DFT results

formula & symmetry & theory & result \\
\hline
Pt2GaSb (platinum gallium antimonide) & P-6m2 & r2SCAN+rVV10 & cell volume V (4 atoms) 74.56 Å³; volume per atom 18.64 Å³ \\
Ba-Sr-Cu-Sn compound BaSrCu2Sn4 & Amm2 & r²SCAN & cell volume 422.9 Å³; number of formula units Z 2 \\
ordered Mg0.4Hg0.2Zn0.4Te & I-4m2 & r²SCAN & volume of the conventional unit cell (20 atoms) 638.4 Å³ \\
Ti3Si (titanium silicide) & Pmmn & PET-MAD-S 1.6 (machine-learned potential) & unit cell volume 123.9 Å³; number of atoms in the cell 8 \\